DFT results

[DFT-r2SCAN] trigonal Li2Ta2Se3S (No. 156): conventional cell volume = 140.1 Å³, number of atoms in the cell = 8
[DFT-r2SCAN] trigonal CaMg2Sb2 (No. 164): conventional cell volume = 142.7 Å³, number of atoms in the cell = 5
[DFT-r2SCAN] hexagonal SrCdOSe (No. 186): unit-cell volume = 184.9 Å³, number of atoms in the cell = 8
[PET-MAD-S 1.6 (machine-learned potential)] hexagonal Hf3PtCu2Zn3 (No. 189) (remark: doubtful: it relaxed to a cell whose proportions differ from the given one's by over 8%): volume of the unit cell (9 atoms) = 145.6 Å³, volume per atom = 16.18 Å³
[DFT-r2SCAN] Y4RuCu2In (R-3m): cell volume V (hexagonal axes, Z = 3) = 527.5 Å³
[DFT-HSE06] double perovskite Ca3WO6: volume of the conventional unit cell = 257.2 Å³, number of atoms in the cell = 20
[revPBE] Ga5AlP6 (Cm): volume of the unit cell (Z = 2) = 517.7 Å³
[DFT-PBEsol] Mg9Ni4Al2O16 (P4/mmm): unit-cell volume (31 atoms) = 286.1 Å³, volume per atom = 9.230 Å³